Q: What does r2SCAN give for Mn3GeS4 (Pm-3m)?
A: The density is 4.28 g/cm³, the energy above competing phases is 82 meV/atom and the cohesive energy is 4.01 eV/atom.

Q: What does r2SCAN give for KCrTi3O8 (Cm)?
A: The density is 4.02 g/cm³, the energy above competing phases is 12 meV/atom and the cohesive energy is 6.20 eV/atom.

Q: What does r2SCAN+rVV10 give for NaTi6Cl16 (P-3m1)?
A: The density is 2.85 g/cm³, the energy above competing phases is -6 meV/atom, the cohesive energy is 4.22 eV/atom and the states at Fermi level is 0.30 per eV per atom.

Task: estimate the r2SCAN result for EuScReH6 (F-43m).
Answer: density 7.23 g/cm³, energy above competing phases 13 meV/atom, cohesive energy 3.61 eV/atom and states at Fermi level 0.16 per eV per atom

Task: estimate the PBE result for Zn8La4C4As3P (I4mm).
Answer: density 5.995 g/cm³, mean distance to the nearest neighbour 2.306 Å, lattice constant a 8.058 Å, lattice constant c 11.80 Å, mean distance from P to its 8 nearest neighbours 2.865 Å and mean distance from As to its 8 nearest neighbours 2.909 Å

Q: What does PBEsol give for RbAsO2 (I-4)?
A: The density is 3.82 g/cm³.

Q: What does PBE give for Zr2RuH (I4/mcm)?
A: The density is 7.69 g/cm³, the energy above competing phases is 147 meV/atom, the cohesive energy is 5.75 eV/atom and the states at Fermi level is 1.15 per eV per atom.

Task: estimate the r2SCAN+D3 result for La2O2Br (I4/mmm).
Answer: density 5.98 g/cm³ and energy above competing phases 63 meV/atom

Task: estimate the PBE result for NaOH (Cmc21).
Answer: density 2.11 g/cm³, energy above competing phases -117 meV/atom and cohesive energy 3.48 eV/atom
As measured, NaOH (Cmcm) has a density of 2.03 g/cm³ and a cohesive energy of 999.75 kJ/mol (298 K).

Task: estimate the r2SCAN result for NaCaC2N (Cm).
Answer: density 2.46 g/cm³ and cohesive energy 5.06 eV/atom

Q: What does r2SCAN+U give for Ni2FeOsO6 (R3)?
A: The density is 7.44 g/cm³ and the energy above competing phases is 34 meV/atom.

Task: estimate the r2SCAN+U result for CrTiSiO5 (C2/c).
Answer: density 3.84 g/cm³

Task: estimate the PBE result for Ba2CuO2Cl (R-3m).
Answer: density 4.40 g/cm³, energy above competing phases -69 meV/atom and cohesive energy 4.65 eV/atom

Task: estimate the r2SCAN result for RhPd2Be3 (P4/mmm).
Answer: density 8.69 g/cm³, cohesive energy 4.83 eV/atom and states at Fermi level 0.13 per eV per atom

Task: estimate the r2SCAN result for SrGaBO4 (I-4).
Answer: density 4.50 g/cm³, energy above competing phases 146 meV/atom and cohesive energy 5.72 eV/atom

Task: estimate the r2SCAN+rVV10 result for 1T-Lu2CCl2 (P-3m1).
Answer: density 7.16 g/cm³, energy above competing phases -50 meV/atom and cohesive energy 5.78 eV/atom

Q: What does r2SCAN+D4 give for NbOCl3 (Imm2)?
A: The density is 2.90 g/cm³ and the energy above competing phases is 8 meV/atom.
In the lab, NbOCl3 (P42/mnm) shows a density of 3.05 g/cm³.

Q: What does PBEsol give for Ca3PCl3 (Pm-3m) (+1.5% biaxial strain in the (001) plane)?
A: The density is 2.341 g/cm³, the mean distance to the nearest neighbour is 2.810 Å, the shortest distance from P to its first shell of neighbours is 2.802 Å, the longest distance from P to its first shell of neighbours is 2.855 Å and the strain normal to the (001) plane is -0.386 %.

Task: estimate the r2SCAN result for CeCo2Ni (R-3m).
Answer: density 9.08 g/cm³, energy above competing phases 16 meV/atom, cohesive energy 4.70 eV/atom and states at Fermi level 0.81 per eV per atom

Q: What does PBE give for tetragonal sodium thiophosphate?
A: The density is 2.15 g/cm³, the energy above competing phases is -38 meV/atom and the cohesive energy is 3.26 eV/atom.
In experiments on Na3PS4 (cubic, I-43m), the density is 2.2 g/cm³ (approximate value).

Task: estimate the r2SCAN+rVV10 result for Th2TeBr2 (R-3m).
Answer: density 8.26 g/cm³ and cohesive energy 5.10 eV/atom

Q: What does r2SCAN+U give for Mg4NiO5 (R-3m)?
A: The density is 4.23 g/cm³ and the energy above competing phases is 10 meV/atom.

Task: estimate the PBE result for MgZr (P-6m2).
Answer: density 4.29 g/cm³, cohesive energy 3.78 eV/atom and states at Fermi level 0.61 per eV per atom

Q: What does r2SCAN+U give for Cd2FeO4 (C2/c)?
A: The density is 6.30 g/cm³.